Computed values

r2SCAN meta-GGA predicts that CaAu2Al4Si (P4/nmm, no. 129) has a calculated electronic band gap of 0.00 eV.